Simulation summary

We ran PBEsol on Cu3Al [I4/mmm, No. 139] and found that its lowest ω_opt(Γ) (< 0 if imaginary) is 154.3 1/cm, its mean linear expansion coefficient α at room temperature is 14.40 ×10⁻⁶ K⁻¹, its Grüneisen constant γ at room temperature is 2.014, its Cp at room temperature is 95.76 J/(mol K) and its entropy at 298.15 K is 120.68 J/(mol K). As measured, Cu3Al (phase not stated) has a heat capacity of 96.4 J/(mol K) (298 K). We ran r2SCAN on Sr2Rh4GaSb3 [P-4m2, No. 115] and found that its distance to the convex hull is 17 meV atom⁻¹, its crystal binding energy relative to isolated atoms is 4.37 eV/atom, its electronic density of states at the Fermi level N(EF) is 0.67 per eV per atom, its unenhanced Sommerfeld coefficient γ is 15.9 mJ/(mol K²), its crystallographic density Dx is 8.00 g/cm3 and its formation energy with SOC is -0.779 eV/atom. We ran r2SCAN on MnCu14Ge [Amm2, No. 38] and found that its distance to the convex hull is 29 meV atom⁻¹, its crystal binding energy relative to isolated atoms is 3.85 eV/atom, its electronic density of states at the Fermi level N(EF) is 0.32 per eV per atom, its unenhanced Sommerfeld coefficient γ is 12.2 mJ/(mol K²) and its crystallographic density Dx is 8.90 g/cm3. When BaIrGe3 [I4mm] is calculated with r2SCAN, the distance to the convex hull is 0.0 meV atom⁻¹, the crystal binding energy relative to isolated atoms is 4.72 eV/atom, the electronic density of states at the Fermi level N(EF) is 0.34 per eV per atom, the unenhanced Sommerfeld coefficient γ is 3.95 mJ/(mol K²), the crystallographic density Dx is 8.53 g/cm3 and the formation energy with SOC is -0.556 eV/atom. When LaY2SnN [P4/mmm, No. 123] is calculated with r2SCAN, the distance to the convex hull is 107 meV atom⁻¹, the crystal binding energy relative to isolated atoms is 5.18 eV/atom, the electronic density of states at the Fermi level N(EF) is 0.65 per eV per atom, the unenhanced Sommerfeld coefficient γ is 7.65 mJ/(mol K²), the crystallographic density Dx is 6.29 g/cm3 and the formation energy with SOC is -1.140 eV/atom. When La2Co3 [Cmce, No. 64] is calculated with r2SCAN, the distance to the convex hull is 21 meV atom⁻¹, the crystal binding energy relative to isolated atoms is 4.43 eV/atom, the electronic density of states at the Fermi level N(EF) is 0.69 per eV per atom, the unenhanced Sommerfeld coefficient γ is 8.10 mJ/(mol K²) and the crystallographic density Dx is 7.56 g/cm3. When RuFe2AlC [P4/mmm, No. 123] is calculated with PBEsol+DMFT, the electronic heat capacity coefficient is 33.270 mJ/(mol K²). When Ca2Cu3Ge [P6_3/mmc, No. 194] is calculated with r2SCAN, the distance to the convex hull is 89 meV atom⁻¹, the crystal binding energy relative to isolated atoms is 3.57 eV/atom, the electronic density of states at the Fermi level N(EF) is 0.44 per eV per atom, the unenhanced Sommerfeld coefficient γ is 6.24 mJ/(mol K²) and the crystallographic density Dx is 5.46 g/cm3.